{"compound": "SrCu2O3", "space_group": "Cmmm", "system": "gap: own, wavelength: 589, thickness: 500", "method": "r2SCAN with independent particles and r2SCAN's gap", "linear absorption coefficient at a wavelength of 589 nm [per μm]": 27.52, "maximum theoretical power conversion efficiency (PCE) of a solar absorber layer 500 nm thick [%]": 23.3, "high-frequency dielectric constant ε_∞ in the independent-particle approximation": 8.83}